Computed values

r²SCAN+rVV10 run on C17H14CuN5S (P-1) finished: E_hull = 193 meV/atom, atomization energy per atom = 5.13 eV per atom, mass density = 1.62 g/cm³
DFT-r2SCAN run on HfSr2O4 (Pbam) finished: E_hull = 47 meV/atom, atomization energy per atom = 6.46 eV per atom, mass density = 6.68 g/cm³, formation energy with SOC = -3.410 eV per atom
r²SCAN+rVV10 run on C12H14AgN7O3 (C2/c) finished: E_hull = 342 meV/atom, atomization energy per atom = 4.67 eV per atom, mass density = 2.05 g/cm³
r²SCAN+rVV10 run on GaK3Cl6 (Cmc2_1) finished: E_hull = 77 meV/atom, atomization energy per atom = 3.28 eV per atom, mass density = 2.12 g/cm³
r²SCAN+rVV10 run on CuC3H6S3I (P-1) finished: E_hull = 90 meV/atom, atomization energy per atom = 3.81 eV per atom, mass density = 2.67 g/cm³, formation energy with SOC = -0.092 eV per atom
r²SCAN+U run on Ca2TiTaO6 (P21/m) finished: E_hull = 0.0 meV/atom, mass density = 5.64 g/cm³, formation energy with SOC = -3.392 eV per atom
r²SCAN+rVV10 run on CdCaBaBr6 (P-31c) finished: E_hull = 54 meV/atom, atomization energy per atom = 3.54 eV per atom, mass density = 4.07 g/cm³
r²SCAN+rVV10 run on C14H12N2O3 (Cc) finished: E_hull = 283 meV/atom, atomization energy per atom = 5.10 eV per atom, mass density = 1.50 g/cm³